Calculated properties

According to r2SCAN + spin-orbit coupling, Ba8Bi4O17 (P1) (remark: The undoped crystal's own electrons and holes change the coefficient by 10 μV/K or more up to 10¹⁸ per cm³ at 900 K, and the second set's often at heavier doping and lower temperature too. Those values hang on the gap, and on giving electrons and holes the same relaxation time. r2SCAN usually makes a gap too narrow. HSE06 gives these bands a gap of 1.60 eV) has a σ/τ in the direction of maximum conductivity at zero doping and T = 600 K of 0.00019 ×10¹⁸ per Ω m s, a σ/τ in the direction of maximum conductivity at zero doping and T = 900 K of 0.011 ×10¹⁸ per Ω m s, a second-largest principal value of intrinsic σ/τ at 600 K of 0.00018 ×10¹⁸ per Ω m s, a second-largest principal value of intrinsic σ/τ at 900 K of 0.011 ×10¹⁸ per Ω m s, an undoped conductivity-to-relaxation-time ratio in the third most conductive principal direction at 600 K of 3.4e-07 ×10¹⁸ per Ω m s and an undoped conductivity-to-relaxation-time ratio in the third most conductive principal direction at 900 K of 1.9e-05 ×10¹⁸ per Ω m s. According to HSE06 + spin-orbit coupling, AuTeI (P2_1/c) has a σ/τ in the direction of maximum conductivity at zero doping and T = 600 K of 0.00029 ×10¹⁸ per Ω m s, a σ/τ in the direction of maximum conductivity at zero doping and T = 900 K of 0.018 ×10¹⁸ per Ω m s, a second-largest principal value of intrinsic σ/τ at 600 K of 0.00020 ×10¹⁸ per Ω m s, a second-largest principal value of intrinsic σ/τ at 900 K of 0.013 ×10¹⁸ per Ω m s, an undoped conductivity-to-relaxation-time ratio in the third most conductive principal direction at 600 K of 6.7e-05 ×10¹⁸ per Ω m s and an undoped conductivity-to-relaxation-time ratio in the third most conductive principal direction at 900 K of 0.0054 ×10¹⁸ per Ω m s. At the r2SCAN + spin-orbit coupling level, full-Heusler YPd2Sb (remark: The undoped crystal's own electrons and holes change the coefficient by 10 μV/K or more up to 10²¹ per cm³ at 300 K, up to 10²¹ at 600 K and up to 10²¹ at 900 K, and the second set's often at heavier doping and lower temperature too. Those values, of which some even have their sign reversed, hang on the overlap, and on giving electrons and holes the same relaxation time. HSE06 gives these bands no gap) shows an intrinsic conductivity per unit relaxation time (σ/τ) at T = 300 K of 250 ×10¹⁸ per Ω m s, an intrinsic conductivity per unit relaxation time (σ/τ) at T = 600 K of 240 ×10¹⁸ per Ω m s and an intrinsic conductivity per unit relaxation time (σ/τ) at T = 900 K of 240 ×10¹⁸ per Ω m s. According to r2SCAN + spin-orbit coupling, Ba3BiN (P63/mmc) (remark: The undoped crystal's own electrons and holes change the coefficient by 10 μV/K or more up to 10¹⁸ per cm³ at 900 K, and the second set's often at heavier doping and lower temperature too. Those values hang on the gap, and on giving electrons and holes the same relaxation time. r2SCAN usually makes a gap too narrow. HSE06 gives these bands a gap of 0.99 eV) has an intrinsic a-axis conductivity normalised by the relaxation time τ at 600 K of 0.0029 ×10¹⁸ per Ω m s, an intrinsic a-axis conductivity normalised by the relaxation time τ at 900 K of 0.067 ×10¹⁸ per Ω m s, a relaxation-time-normalized electrical conductivity of the undoped crystal parallel to the c axis at 600 K of 0.0014 ×10¹⁸ per Ω m s and a relaxation-time-normalized electrical conductivity of the undoped crystal parallel to the c axis at 900 K of 0.033 ×10¹⁸ per Ω m s. According to r2SCAN + spin-orbit coupling, CdZn2O3 (Cc) (remark: The undoped crystal's own electrons and holes change the coefficient by 10 μV/K or more up to 10¹⁸ per cm³ at 600 K and up to 10¹⁹ at 900 K, and the second set's often at heavier doping and lower temperature too. Those values, of which some even have their sign reversed, hang on the gap, and on giving electrons and holes the same relaxation time. r2SCAN usually makes a gap too narrow. HSE06 gives these bands a gap of 1.72 eV) has an undoped conductivity-to-relaxation-time ratio in the third most conductive principal direction at 300 K of 4.5e-05 ×10¹⁸ per Ω m s, an undoped conductivity-to-relaxation-time ratio in the third most conductive principal direction at 600 K of 0.031 ×10¹⁸ per Ω m s and an undoped conductivity-to-relaxation-time ratio in the third most conductive principal direction at 900 K of 0.34 ×10¹⁸ per Ω m s. According to r2SCAN + spin-orbit coupling, Zn2SnSiP4 (I-4) has an intrinsic a-axis conductivity normalised by the relaxation time τ at 900 K of 0.00091 ×10¹⁸ per Ω m s and a relaxation-time-normalized electrical conductivity of the undoped crystal parallel to the c axis at 900 K of 0.0010 ×10¹⁸ per Ω m s. According to r2SCAN + spin-orbit coupling, Ca2Zn2As3 (C2/m) (remark: The undoped crystal's own electrons and holes change the coefficient by 10 μV/K or more up to 10¹⁸ per cm³ at 600 K and up to 10¹⁹ at 900 K, and the second set's often at heavier doping and lower temperature too. Those values hang on the gap, and on giving electrons and holes the same relaxation time. r2SCAN usually makes a gap too narrow. HSE06 gives these bands a gap of 0.80 eV) has an undoped conductivity-to-relaxation-time ratio in the third most conductive principal direction at 300 K of 4.7e-05 ×10¹⁸ per Ω m s, an undoped conductivity-to-relaxation-time ratio in the third most conductive principal direction at 600 K of 0.014 ×10¹⁸ per Ω m s and an undoped conductivity-to-relaxation-time ratio in the third most conductive principal direction at 900 K of 0.10 ×10¹⁸ per Ω m s. At the r2SCAN + spin-orbit coupling level, Ca3GeO (Pnma) (remark: The undoped crystal's own electrons and holes change the coefficient by 10 μV/K or more up to 10¹⁸ per cm³ at 600 K and up to 10¹⁹ at 900 K, and the second set's often at heavier doping and lower temperature too. Those values hang on the gap, and on giving electrons and holes the same relaxation time. r2SCAN usually makes a gap too narrow. HSE06 gives these bands a gap of 0.65 eV) shows a relaxation-time-normalized electrical conductivity of the undoped crystal parallel to the c axis at 300 K of 0.00072 ×10¹⁸ per Ω m s, a relaxation-time-normalized electrical conductivity of the undoped crystal parallel to the c axis at 600 K of 0.092 ×10¹⁸ per Ω m s and a relaxation-time-normalized electrical conductivity of the undoped crystal parallel to the c axis at 900 K of 0.62 ×10¹⁸ per Ω m s. At the r2SCAN + spin-orbit coupling level, AgAuAl2O4 (P-6m2) (remark: The undoped crystal's own electrons and holes change the coefficient by 10 μV/K or more up to 10¹⁸ per cm³ at 600 K and up to 10¹⁹ at 900 K, and the second set's often at heavier doping and lower temperature too. Those values hang on the gap, and on giving electrons and holes the same relaxation time. r2SCAN usually makes a gap too narrow. HSE06 gives these bands a gap of 1.36 eV) shows an intrinsic conductivity per unit relaxation time (σ/τ) at T = 600 K of 0.022 ×10¹⁸ per Ω m s and an intrinsic conductivity per unit relaxation time (σ/τ) at T = 900 K of 0.30 ×10¹⁸ per Ω m s. At the HSE06 + spin-orbit coupling level, ZnGaAsS (R3m) shows an intrinsic conductivity per unit relaxation time (σ/τ) at T = 900 K of 3.8e-05 ×10¹⁸ per Ω m s. At the HSE06 + spin-orbit coupling level, LuHCl (R-3m) shows an intrinsic conductivity per unit relaxation time (σ/τ) at T = 300 K of 53 ×10¹⁸ per Ω m s, an intrinsic conductivity per unit relaxation time (σ/τ) at T = 600 K of 54 ×10¹⁸ per Ω m s and an intrinsic conductivity per unit relaxation time (σ/τ) at T = 900 K of 56 ×10¹⁸ per Ω m s. According to r2SCAN + spin-orbit coupling, AgVOF4 (P2_1/c) (remark: The holes are so heavy that they may hop rather than move in bands, which the calculation assumes) has a σ/τ in the direction of maximum conductivity at zero doping and T = 900 K of 0.00020 ×10¹⁸ per Ω m s and a second-largest principal value of intrinsic σ/τ at 900 K of 0.00018 ×10¹⁸ per Ω m s. At the HSE06 + spin-orbit coupling level, trigonal Se shows an intrinsic conductivity per unit relaxation time (σ/τ) at T = 900 K of 0.0011 ×10¹⁸ per Ω m s. At the HSE06 + spin-orbit coupling level, La3Cu3Sb4 (I-43d) shows an intrinsic conductivity per unit relaxation time (σ/τ) at T = 300 K of 0.0012 ×10¹⁸ per Ω m s, an intrinsic conductivity per unit relaxation time (σ/τ) at T = 600 K of 0.14 ×10¹⁸ per Ω m s and an intrinsic conductivity per unit relaxation time (σ/τ) at T = 900 K of 0.86 ×10¹⁸ per Ω m s. At the r2SCAN + spin-orbit coupling level, BiInSeS2 (P2_1/m) (remark: The undoped crystal's own electrons and holes change the coefficient by 10 μV/K or more up to 10¹⁸ per cm³ at 900 K, and the second set's often at heavier doping and lower temperature too. Those values hang on the gap, and on giving electrons and holes the same relaxation time. r2SCAN usually makes a gap too narrow. HSE06 gives these bands a gap of 1.35 eV) shows an intrinsic conductivity per unit relaxation time (σ/τ) at T = 600 K of 0.00034 ×10¹⁸ per Ω m s and an intrinsic conductivity per unit relaxation time (σ/τ) at T = 900 K of 0.017 ×10¹⁸ per Ω m s. At the r2SCAN + spin-orbit coupling level, Ba4As2S (I-42d) shows an intrinsic conductivity per unit relaxation time (σ/τ) at T = 900 K of 0.0015 ×10¹⁸ per Ω m s.